Calculated properties

According to r2SCAN+rVV10, Bi(BF₄)F₂ in No. 8 has a min. optical phonon freq. of 22 cm-1, a highest optical phonon frequency for q → 0 including the nonanalytic term of 1238 cm-1, a total width of the hyperbolic bands of 458 cm-1 and an ω_min of the polar optical modes of 22 cm-1.
At the r2SCAN+rVV10 level, Na₅SbS₄Cl₂ in No. 38 shows a min. optical phonon freq. of 72 cm-1, a highest optical phonon frequency for q → 0 including the nonanalytic term of 401 cm-1 and a frequency ω for in-phase motion of sodium and its periodic copies of 167 cm-1.